DFT results

Formula & Symmetry & System & Theory & θD from elastic constants [K] \\
\hline
As1 Sc2 Se1 & P4/mmm & - & DFT-r2SCAN & 421.2 \\
sodium lithium yttrium phosphide (NaLi₂YP₂) & P3̄m1 & - & DFT-PBEsol & 498.8 \\
LaCuZn2 & R3m & - & DFT-PBEsol & 233.1 \\
BAl3P3As & Pmm2 & - & PET-OMat-S (machine-learned potential) & 525.6 \\
Ba1 Ca3 Cl1 Sb1 Te2 & Immm & - & PET-MAD-S 1.6 (machine-learned potential) & 226.3 \\
V3In & Cmcm & - & DFT-PBEsol & 389.0 \\
Pt3SiGe4 & Pm & - & DFT-r2SCAN & 252.5 \\
Pd5Sn & C2/m & - & DFT-PBEsol & 285.7 \\
Al2B4N5P & R3 & - & DFT-r2SCAN & 1065 \\
Mg1 Se4 Te2 Zn5 & Cm & - & MACE-MPA-0+D3(BJ) (machine-learned potential) & 220.6 \\
silver aluminum gallium sulfide (Ag₂AlGaS₄) & I4̄2m & - & DFT-PBEsol & 272.7 \\
Mg3ZnSTeSe2 & Amm2 & on the lattice of Cd3ZnSTeSe2 & vdW-DF2 & 217.5 \\
Hg4 S1 Se3 & Pm & - & PET-MAD-S 1.6 (machine-learned potential) & 141.5 \\
yttrium scandium aluminum nitride (Y₃Sc₂AlN₆) & C2/m & - & DFT-PBEsol & 695.8 \\
B1 C3 Ir2 & Fmm2 & - & DFT-HSE06 & 677.8 \\
Ge3 La4 Si1 Zn4 & C2 & - & DFT-r2SCAN & 340.9 \\
NbRuSi & P-6m2 & - & DFT-HSE06 & 471.6 \\
calcium tin telluride (CaSn₂Te₃) & Immm & - & DFT-PBEsol & 219.7 \\
C1 Si4 Sn1 & Imm2 & - & HISS & 569.8 \\
Sr-Au-Al compound Sr₂AuAl & R3m & - & DFT-PBEsol & 144.1 \\
Ge1 Hf1 O4 & P4̄2₁m & - & DFT-PBEsol & 563.8 \\
B5PAs2Sb2 & Imm2 & - & PET-OMat-S (machine-learned potential) & 575.2 \\
B1 Na2 O4 Sc1 & I4̄ & - & DFT-PBEsol & 499.4 \\
titanium tungsten carbide (TiW₂C₂) & Immm & - & DFT-PBEsol & 513.2 \\
Ga2VPO8 & P-4 & 1 + 1 superlattice & DFT-PBEsol & 256.4 \\
magnesium silver zinc telluride (MgAgZn₂Te₄) & Ama2 & - & DFT-PBEsol & 159.5 \\
Ba2Pt3Ga & Pmm2 & - & DFT-r2SCAN & 173.2 \\
molybdenum cobalt gallium carbide (MoCoGaC) & P6₃mc & - & PET-OMat-S (machine-learned potential) & 467.1 \\
NiPbH6 & R-3m & - & DFT-PBEsol & 331.2 \\
Bi1 Co1 Ga1 In1 La1 & Pmm2 & 2/2 SL & DFT-PBEsol & 214.6 \\
magnesium mercury sulfide (MgHgS₂) & P3m1 & - & DFT (LDA) & 191.5 \\
C1 Ge3 & C2/m & - & GFN1-xTB (tight binding) & 387.1 \\